Simulation summary

beta′-ZnAg [Pm-3m]; PBE; unit cell volume 32.30 Å³; number of atoms in the cell 2
Hf2 Mo3 Si4 [P21/c]; r²SCAN+SOC; cell volume V (Z = 2) 276.7 Å³; volume per atom 15.37 Å³
Lu2 Te3 [Fddd]; PET-OMAD-S (machine-learned potential); unit-cell volume 2518 Å³; number of formula units Z 16
Al1 In1 N2 [R-3m]; SCAN; unit cell volume (hexagonal axes) 124.6 Å³; number of formula units Z 3
ordered Hg0.5Zn0.5O [R-3m]; r2SCAN; cell volume V (hexagonal axes, 12 atoms) 161.4 Å³; volume per atom 13.45 Å³
Ga1 Nb1 Zn1 [I41/amd]; PBE; unit cell volume 381.4 Å³; number of formula units Z 8
As4 Ni4 Zr3 [Pm]; r2SCAN; unit cell volume (Z = 1) 177.4 Å³
Co2 Ir1 O4 [Imma]; r²SCAN+U; volume of the conventional unit cell (Z = 4) 310.2 Å³
LiIrS2 [R-3m]; LDA; unit cell volume (hexagonal axes) 184.8 Å³; number of atoms in the cell 12
C16 Cr1 F48 S7 [Cm]; r²SCAN+rVV10; volume of the conventional unit cell 1882 Å³; number of formula units Z 2; volume per atom 13.07 Å³
La2Sc3S6 [C2/m]; r²SCAN+rVV10; unit cell volume 489.9 Å³; number of formula units Z 2; volume per atom 22.27 Å³
SmAsO4 [I41/a]; r2SCAN; cell volume (24 atoms) 294.7 Å³
ordered Ge0.75Si0.25 [P-4m2]; GFN1-xTB (tight binding); conventional cell volume (4 atoms) 94.88 Å³
SnGeSeTe [R3m]; PBEsol; volume of the unit cell (hexagonal axes, 12 atoms) 316.5 Å³
SrMgTi2N4 [P4mm]; r2SCAN; conventional cell volume (8 atoms) 108.2 Å³
Bi2 Hf6 Hg1 [P-62m]; r²SCAN+rVV10; cell volume (Z = 1) 201.0 Å³
As2 Cu2 Sr1 [I4/mmm]; r2SCAN; cell volume 189.8 Å³; number of formula units Z 2; volume per atom 18.98 Å³
As4 Ca1 Li2 Zr1 [P4mm]; r2SCAN; unit cell volume (8 atoms) 152.7 Å³
As2 Ba1 Si2 [P42mc]; r2SCAN; cell volume (20 atoms) 505.6 Å³; volume per atom 25.28 Å³
In1 La1 N5 Sc3 [P1]; r2SCAN; unit-cell volume (Z = 8) 1079 Å³
ordered Ta0.5Nb1.5S5 [P1]; PBEsol; unit cell volume 283.6 Å³; number of atoms in the cell 14
Fe4Se3S3 [R32]; r2SCAN (remark: doubtful); unit cell volume (hexagonal axes) 509.3 Å³; number of formula units Z 3
Be2 S7 Zn5 [R3m]; PET-MAD-S 1.6 (machine-learned potential); unit-cell volume (hexagonal axes, 42 atoms) 761.0 Å³
Hf2ZrGe3 [Pnma]; r2SCAN; conventional cell volume (24 atoms) 440.9 Å³; volume per atom 18.37 Å³
Ca2 Pt3 Rh1 [R-3m]; PBEsol; cell volume (hexagonal axes) 323.9 Å³; number of formula units Z 3
Co1 Ti5 [P4/mmm]; HSE06; cell volume (Z = 1) 96.44 Å³
O2 Ti1 [P6222]; RPBE; unit cell volume 182.9 Å³; number of atoms in the cell 9
Br2 Mn1 [P-3m1]; revPBE+D3 (remark: D3 may have made this false); volume of the conventional unit cell 76.26 Å³; number of atoms in the cell 3
BaSr2ZrAl2O9 [P-3m1]; optB88-vdW; conventional cell volume 188.9 Å³; number of atoms in the cell 15
Br1 Cl5 Ga1 Ge1 Rb1 [P1]; LDA; volume of the conventional unit cell 247.9 Å³; number of formula units Z 1; volume per atom 27.55 Å³
Mo1 N2 Ta1 [Pmm2]; PBE; unit cell volume (Z = 1) 42.20 Å³
C1 Er2 N6 Si4 [P21/c]; r2SCAN; unit cell volume 598.0 Å³; number of formula units Z 4